First-principles data

Within r2SCAN+rVV10, non-crystalline Ti0.51Ta0.24Te0.25O2.12 (remark: a learned potential made the glass) is found to have a density of 5.51 g/cm³. Within DFT-r2SCAN, a-B12Fe80Si8 (remark: a learned potential made the glass) is found to have a density of 7.20 g/cm³. CeRu2Si2 in I4/mmm was studied in r2SCAN+rVV10, where its density equals 7.79 g/cm³, its energy above competing phases equals -155 meV/atom, its cohesive energy equals 6.40 eV/atom and its states at Fermi level equals 0.64 per eV per atom. Within r2SCAN+rVV10, Cs4NaIn2TaS8 in P42/nmc is found to have a density of 4.25 g/cm³, an energy above competing phases of 68 meV/atom and a cohesive energy of 3.95 eV/atom. Within DFT-r2SCAN, ZrNb5C6 in C2/m is found to have a density of 7.55 g/cm³, an energy above competing phases of 9 meV/atom, a cohesive energy of 7.66 eV/atom and a states at Fermi level of 0.34 per eV per atom. Within DFT-r2SCAN, Ca4SnTe5 in C2/m is found to have a density of 4.66 g/cm³, an energy above competing phases of 21 meV/atom and a cohesive energy of 3.87 eV/atom. Within DFT-r2SCAN, Po2Te in C2/m is found to have a density of 8.10 g/cm³, an energy above competing phases of 9 meV/atom, a cohesive energy of 2.21 eV/atom and a states at Fermi level of 0.05 per eV per atom. Within DFT-r2SCAN, Hf6Ge in P63/m is found to have a density of 12.95 g/cm³, an energy above competing phases of 189 meV/atom, a cohesive energy of 6.13 eV/atom and a states at Fermi level of 0.52 per eV per atom.